formula, space group, method, result
rhombohedral La2MnNiO6, R-3, PBE, "unit-cell volume (hexagonal axes, Z = 3) 353.4 Å³"
NbPt3Se2Te6, P3m1, LDA, unit-cell volume 278.1 Å³; number of atoms in the cell 12